Simulation summary

At the DFT (r2SCAN) level, Ni2AuSn4 (space group R-3m) shows a free-carrier plasma frequency of 5.75 eV, a root-mean-square Fermi velocity of 8.28 ×10⁵ m/s, a ρ0 × λ of 13.1 ×10⁻¹⁶ Ω m², a minimum plasma energy ħω_p of 4.18 eV, a max. plasma freq. of 6.39 eV and a product of bulk resistivity and mean free path (ρ0λ) along the optimal axis of 10.6 ×10⁻¹⁶ Ω m².
At the DFT (r2SCAN) level, BaPdInSi2 (space group I4mm) shows a free-carrier plasma frequency of 4.23 eV, a root-mean-square Fermi velocity of 7.42 ×10⁵ m/s, a ρ0 × λ of 20.9 ×10⁻¹⁶ Ω m², a minimum plasma energy ħω_p of 4.15 eV, a max. plasma freq. of 4.38 eV and a product of bulk resistivity and mean free path (ρ0λ) along the optimal axis of 19.6 ×10⁻¹⁶ Ω m².
At the DFT (r2SCAN) level, Y3Cu7Al2 (space group R-3m) shows a free-carrier plasma frequency of 4.02 eV, a root-mean-square Fermi velocity of 3.99 ×10⁵ m/s, a ρ0 × λ of 12.8 ×10⁻¹⁶ Ω m², a minimum plasma energy ħω_p of 3.50 eV, a max. plasma freq. of 4.25 eV and a product of bulk resistivity and mean free path (ρ0λ) along the optimal axis of 11.4 ×10⁻¹⁶ Ω m².
At the DFT (r2SCAN) level, Ti4Nb4Rh (space group I4/mmm) shows a free-carrier plasma frequency of 3.77 eV, a root-mean-square Fermi velocity of 2.51 ×10⁵ m/s, a ρ0 × λ of 9.40 ×10⁻¹⁶ Ω m², a minimum plasma energy ħω_p of 2.92 eV, a max. plasma freq. of 5.05 eV and a product of bulk resistivity and mean free path (ρ0λ) along the optimal axis of 5.41 ×10⁻¹⁶ Ω m².
According to DFT (r2SCAN), NiRhAu2 (space group P4mm) has a free-carrier plasma frequency of 5.78 eV, a root-mean-square Fermi velocity of 5.53 ×10⁵ m/s, a ρ0 × λ of 9.90 ×10⁻¹⁶ Ω m², a minimum plasma energy ħω_p of 5.49 eV, a max. plasma freq. of 5.91 eV and a product of bulk resistivity and mean free path (ρ0λ) along the optimal axis of 8.79 ×10⁻¹⁶ Ω m².
According to r2SCAN+rVV10, NbNiSe3 (space group P21/m) has a free-carrier plasma frequency of 2.21 eV, a root-mean-square Fermi velocity of 3.08 ×10⁵ m/s, a ρ0 × λ of 31.6 ×10⁻¹⁶ Ω m², a minimum plasma energy ħω_p of 1.33 eV, a max. plasma freq. of 2.96 eV and a product of bulk resistivity and mean free path (ρ0λ) along the optimal axis of 17.9 ×10⁻¹⁶ Ω m².
According to DFT (r2SCAN), PdAuO2 (space group P63/mmc) has a free-carrier plasma frequency of 2.05 eV, a root-mean-square Fermi velocity of 2.66 ×10⁵ m/s, a ρ0 × λ of 33.7 ×10⁻¹⁶ Ω m², a minimum plasma energy ħω_p of 0.94 eV, a max. plasma freq. of 2.41 eV and a product of bulk resistivity and mean free path (ρ0λ) along the optimal axis of 24.4 ×10⁻¹⁶ Ω m².
At the DFT (r2SCAN) level, Sr2AuGe (space group P4/mmm) shows a free-carrier plasma frequency of 4.00 eV, a root-mean-square Fermi velocity of 5.90 ×10⁵ m/s, a ρ0 × λ of 20.4 ×10⁻¹⁶ Ω m², a minimum plasma energy ħω_p of 3.06 eV, a max. plasma freq. of 5.40 eV and a product of bulk resistivity and mean free path (ρ0λ) along the optimal axis of 13.4 ×10⁻¹⁶ Ω m².
According to DFT (r2SCAN), WFe2Ir (space group I-4m2) has a free-carrier plasma frequency of 4.44 eV, a root-mean-square Fermi velocity of 3.78 ×10⁵ m/s, a ρ0 × λ of 10.6 ×10⁻¹⁶ Ω m², a minimum plasma energy ħω_p of 4.40 eV, a max. plasma freq. of 4.53 eV and a product of bulk resistivity and mean free path (ρ0λ) along the optimal axis of 9.49 ×10⁻¹⁶ Ω m².
According to DFT (r2SCAN), V5Mn4Ir (space group P4/mmm) has a free-carrier plasma frequency of 4.03 eV, a root-mean-square Fermi velocity of 3.80 ×10⁵ m/s, a ρ0 × λ of 13.4 ×10⁻¹⁶ Ω m², a minimum plasma energy ħω_p of 3.75 eV, a max. plasma freq. of 4.54 eV and a product of bulk resistivity and mean free path (ρ0λ) along the optimal axis of 13.1 ×10⁻¹⁶ Ω m².
At the DFT (r2SCAN) level, ZrTiPdCu (space group P4mm) shows a free-carrier plasma frequency of 4.20 eV, a root-mean-square Fermi velocity of 4.63 ×10⁵ m/s, a ρ0 × λ of 13.3 ×10⁻¹⁶ Ω m², a minimum plasma energy ħω_p of 4.15 eV, a max. plasma freq. of 4.29 eV and a product of bulk resistivity and mean free path (ρ0λ) along the optimal axis of 12.5 ×10⁻¹⁶ Ω m².
At the DFT (r2SCAN) level, La4ZrSn3 (space group I4/mcm) shows a free-carrier plasma frequency of 2.13 eV, a root-mean-square Fermi velocity of 2.75 ×10⁵ m/s, a ρ0 × λ of 33.2 ×10⁻¹⁶ Ω m², a minimum plasma energy ħω_p of 1.83 eV, a max. plasma freq. of 2.64 eV and a product of bulk resistivity and mean free path (ρ0λ) along the optimal axis of 24.4 ×10⁻¹⁶ Ω m².
At the DFT (r2SCAN) level, PtAl3 (space group Cmcm) shows a free-carrier plasma frequency of 5.35 eV, a root-mean-square Fermi velocity of 8.13 ×10⁵ m/s, a ρ0 × λ of 15.4 ×10⁻¹⁶ Ω m², a minimum plasma energy ħω_p of 4.52 eV, a max. plasma freq. of 5.88 eV and a product of bulk resistivity and mean free path (ρ0λ) along the optimal axis of 12.9 ×10⁻¹⁶ Ω m².
According to DFT (r2SCAN), NiPtCuGa (space group Pmmm) has a free-carrier plasma frequency of 4.12 eV, a root-mean-square Fermi velocity of 5.46 ×10⁵ m/s, a ρ0 × λ of 16.7 ×10⁻¹⁶ Ω m², a minimum plasma energy ħω_p of 3.40 eV, a max. plasma freq. of 4.90 eV and a product of bulk resistivity and mean free path (ρ0λ) along the optimal axis of 13.1 ×10⁻¹⁶ Ω m².
At the DFT (r2SCAN) level, YMg2Au4Sn (space group R-3m) shows a free-carrier plasma frequency of 5.52 eV, a root-mean-square Fermi velocity of 8.38 ×10⁵ m/s, a ρ0 × λ of 14.0 ×10⁻¹⁶ Ω m², a minimum plasma energy ħω_p of 5.48 eV, a max. plasma freq. of 5.59 eV and a product of bulk resistivity and mean free path (ρ0λ) along the optimal axis of 13.6 ×10⁻¹⁶ Ω m².
At the DFT (r2SCAN) level, Zr4CuSi4 (space group C2/m) shows a free-carrier plasma frequency of 3.15 eV, a root-mean-square Fermi velocity of 4.28 ×10⁵ m/s, a ρ0 × λ of 22.2 ×10⁻¹⁶ Ω m², a minimum plasma energy ħω_p of 3.05 eV, a max. plasma freq. of 3.34 eV and a product of bulk resistivity and mean free path (ρ0λ) along the optimal axis of 19.6 ×10⁻¹⁶ Ω m².
According to r2SCAN+rVV10, Rb2Al2Sb3 (space group C2/m) has a free-carrier plasma frequency of 1.81 eV, a root-mean-square Fermi velocity of 4.58 ×10⁵ m/s, a ρ0 × λ of 73.1 ×10⁻¹⁶ Ω m², a minimum plasma energy ħω_p of 0.23 eV, a max. plasma freq. of 3.06 eV and a product of bulk resistivity and mean free path (ρ0λ) along the optimal axis of 26.0 ×10⁻¹⁶ Ω m².
According to DFT (r2SCAN), Hf4IrBi2 (space group I4/mcm) has a free-carrier plasma frequency of 2.08 eV, a root-mean-square Fermi velocity of 3.32 ×10⁵ m/s, a ρ0 × λ of 39.7 ×10⁻¹⁶ Ω m², a minimum plasma energy ħω_p of 1.46 eV, a max. plasma freq. of 2.96 eV and a product of bulk resistivity and mean free path (ρ0λ) along the optimal axis of 18.0 ×10⁻¹⁶ Ω m².
At the DFT (r2SCAN) level, Y2Au6Al (space group P-3m1) shows a free-carrier plasma frequency of 4.95 eV, a root-mean-square Fermi velocity of 7.07 ×10⁵ m/s, a ρ0 × λ of 15.3 ×10⁻¹⁶ Ω m², a minimum plasma energy ħω_p of 4.84 eV, a max. plasma freq. of 5.18 eV and a product of bulk resistivity and mean free path (ρ0λ) along the optimal axis of 14.0 ×10⁻¹⁶ Ω m².
At the DFT (r2SCAN) level, BaCuSn4 (space group Cmcm) shows a free-carrier plasma frequency of 4.66 eV, a root-mean-square Fermi velocity of 7.34 ×10⁵ m/s, a ρ0 × λ of 17.8 ×10⁻¹⁶ Ω m², a minimum plasma energy ħω_p of 4.51 eV, a max. plasma freq. of 4.80 eV and a product of bulk resistivity and mean free path (ρ0λ) along the optimal axis of 17.1 ×10⁻¹⁶ Ω m².
According to DFT (r2SCAN), SrAg2Al (space group Pnma) has a free-carrier plasma frequency of 2.88 eV, a root-mean-square Fermi velocity of 4.92 ×10⁵ m/s, a ρ0 × λ of 31.8 ×10⁻¹⁶ Ω m², a minimum plasma energy ħω_p of 1.85 eV, a max. plasma freq. of 3.73 eV and a product of bulk resistivity and mean free path (ρ0λ) along the optimal axis of 20.4 ×10⁻¹⁶ Ω m².
At the DFT (r2SCAN) level, CePd2In (space group P63/mmc) shows a free-carrier plasma frequency of 3.96 eV, a root-mean-square Fermi velocity of 4.48 ×10⁵ m/s, a ρ0 × λ of 15.2 ×10⁻¹⁶ Ω m², a minimum plasma energy ħω_p of 2.98 eV, a max. plasma freq. of 4.36 eV and a product of bulk resistivity and mean free path (ρ0λ) along the optimal axis of 12.8 ×10⁻¹⁶ Ω m².
At the DFT (r2SCAN) level, Sr2Rh4Sn3Ge (space group P-4m2) shows a free-carrier plasma frequency of 3.62 eV, a root-mean-square Fermi velocity of 4.84 ×10⁵ m/s, a ρ0 × λ of 19.2 ×10⁻¹⁶ Ω m², a minimum plasma energy ħω_p of 2.08 eV, a max. plasma freq. of 4.18 eV and a product of bulk resistivity and mean free path (ρ0λ) along the optimal axis of 14.5 ×10⁻¹⁶ Ω m².
At the DFT (r2SCAN) level, BaPtGe2 (space group Cmcm) shows a free-carrier plasma frequency of 4.11 eV, a root-mean-square Fermi velocity of 5.39 ×10⁵ m/s, a ρ0 × λ of 16.7 ×10⁻¹⁶ Ω m², a minimum plasma energy ħω_p of 2.21 eV, a max. plasma freq. of 5.23 eV and a product of bulk resistivity and mean free path (ρ0λ) along the optimal axis of 10.4 ×10⁻¹⁶ Ω m².
According to DFT (r2SCAN), Ti2Al4C5 (space group R-3m) has a free-carrier plasma frequency of 2.58 eV, a root-mean-square Fermi velocity of 3.90 ×10⁵ m/s, a ρ0 × λ of 31.9 ×10⁻¹⁶ Ω m², a minimum plasma energy ħω_p of 0.78 eV, a max. plasma freq. of 3.11 eV and a product of bulk resistivity and mean free path (ρ0λ) along the optimal axis of 22.1 ×10⁻¹⁶ Ω m².
According to r2SCAN+U, Sr3Fe2RuO9 (space group P-3m1) has a free-carrier plasma frequency of 1.30 eV, a root-mean-square Fermi velocity of 3.46 ×10⁵ m/s, a ρ0 × λ of 107 ×10⁻¹⁶ Ω m², a minimum plasma energy ħω_p of 1.13 eV, a max. plasma freq. of 1.38 eV and a product of bulk resistivity and mean free path (ρ0λ) along the optimal axis of 98.9 ×10⁻¹⁶ Ω m².
According to r2SCAN+rVV10, CaLa5Se6 (space group C2/m) has a free-carrier plasma frequency of 3.69 eV, a root-mean-square Fermi velocity of 5.46 ×10⁵ m/s, a ρ0 × λ of 20.6 ×10⁻¹⁶ Ω m², a minimum plasma energy ħω_p of 3.46 eV, a max. plasma freq. of 3.93 eV and a product of bulk resistivity and mean free path (ρ0λ) along the optimal axis of 18.7 ×10⁻¹⁶ Ω m².
According to DFT (r2SCAN), Nb4W3Mo4 (space group C2/m) has a free-carrier plasma frequency of 6.86 eV, a root-mean-square Fermi velocity of 8.06 ×10⁵ m/s, a ρ0 × λ of 8.92 ×10⁻¹⁶ Ω m², a minimum plasma energy ħω_p of 6.51 eV, a max. plasma freq. of 7.45 eV and a product of bulk resistivity and mean free path (ρ0λ) along the optimal axis of 7.47 ×10⁻¹⁶ Ω m².
At the DFT (r2SCAN) level, Au5Ga2Sb2 (space group P-1) shows a free-carrier plasma frequency of 5.64 eV, a root-mean-square Fermi velocity of 8.50 ×10⁵ m/s, a ρ0 × λ of 14.0 ×10⁻¹⁶ Ω m², a minimum plasma energy ħω_p of 5.03 eV, a max. plasma freq. of 6.47 eV and a product of bulk resistivity and mean free path (ρ0λ) along the optimal axis of 11.2 ×10⁻¹⁶ Ω m².
According to DFT (r2SCAN), RhIrGa2 (space group P4/mmm) has a free-carrier plasma frequency of 5.27 eV, a root-mean-square Fermi velocity of 5.76 ×10⁵ m/s, a ρ0 × λ of 14.2 ×10⁻¹⁶ Ω m², a minimum plasma energy ħω_p of 5.21 eV, a max. plasma freq. of 5.29 eV and a product of bulk resistivity and mean free path (ρ0λ) along the optimal axis of 13.7 ×10⁻¹⁶ Ω m².
According to DFT (r2SCAN), ZrNi4 (space group C2/m) has a free-carrier plasma frequency of 2.91 eV, a root-mean-square Fermi velocity of 2.14 ×10⁵ m/s, a ρ0 × λ of 14.4 ×10⁻¹⁶ Ω m², a minimum plasma energy ħω_p of 2.74 eV, a max. plasma freq. of 3.05 eV and a product of bulk resistivity and mean free path (ρ0λ) along the optimal axis of 13.7 ×10⁻¹⁶ Ω m².
At the r2SCAN+rVV10 level, MgAuBi (space group F-43m) shows a free-carrier plasma frequency of 4.21 eV, a root-mean-square Fermi velocity of 9.19 ×10⁵ m/s and a ρ0 × λ of 26.5 ×10⁻¹⁶ Ω m².